First-principles data

| formula | symmetry | system | method | remark | linear specific heat coefficient γ [mJ/(mol K²)] |
|---|---|---|---|---|---|
| La2NiGa3 | Pmm2 | - | PBEsol+DMFT | - | 11.604 |
| 1T-TiSe2 | P-3m1 | at 0.5 GPa | PBEsol+DMFT | - | 1.746 |
| ZrTiAg | I4mm | uniaxially strained by -2% along [100] | PBEsol+DMFT | - | 5.229 |
| Ta2NbRu | Fm-3m | - | PBEsol+DMFT | - | 6.560 |
| Pb2Ti2O5 | Pmmm | - | PBEsol+DMFT | doubtful: differences from other cells or methods may come from unequal k-meshes, smearings or other settings | 12.276 |
| RhNiCuGa | F-43m | - | PBEsol+DMFT | - | 2.528 |
| Sr2Ti2Bi2OF2 | I4/mmm | (100) surface, 4.1 Å film | PBEsol+DMFT | - | 44.613 |
| Sc2RhNi | P4/mmm | - | PBEsol+DMFT | - | 5.332 |
| Hf2NbC2N | I4mm | - | PBEsol+DMFT | - | 4.182 |
| Li2Ni3As | R-3m | - | PBEsol+DMFT | - | 10.596 |
| VPt | P4/mmm | - | PBEsol+DMFT | - | 4.638 |
| Ta2Mn | I4/mcm | - | PBEsol+DMFT | - | 14.037 |
| Zr4IrPdP2 | Pm | - | PBEsol+DMFT | - | 11.808 |
| Ti5C2N3 | Immm | -1.5% biaxial strain in the (001) plane | PBEsol+DMFT | - | 9.43 |
| Mo3In | Pm-3n | - | PBEsol+DMFT | - | 5.788 |
| BaPd2Pt2Ag | Imm2 | - | PBEsol+DMFT | - | 5.814 |